r2SCAN+U gives a neutral O vacancy in Ba3NiNb2O9 (space group P-3m1) (site 6i at 0.17 0.83 0.67, O-rich) a Δμ_tot of 0.0 μB.
HSE06 hybrid DFT predicts that F_{S} in monoclinic Ca2Sb2S5 (space group P21/c) (Wyckoff 4e, x = 0.5, y = 0.01, z = 0.65) has a (+1/−1) level relative to the valence band maximum of 1.22 eV and a (+1/−1) level's depth below the conduction band minimum of 0.92 eV.
r2SCAN+rVV10 with HSE06 band edges predicts that Li_{Be} in cubic Zn3BeTe4 (space group P-43m) (in the growth limit that most favours this defect) has a charge-state 0 formation energy (EF at the VB maximum) of 0.83 eV and a charge-state -1 formation energy (EF at the VB maximum) of 0.92 eV.
r2SCAN meta-GGA predicts that orthorhombic TaFeCoNi (space group Pmmm) has a G of 115 GPa, an E of 295 GPa, a ν of 0.28, a mass density of 12.1 g/cm3, an incompressibility K of 226 GPa and an elastic anisotropy index Aᵁ of 1.0.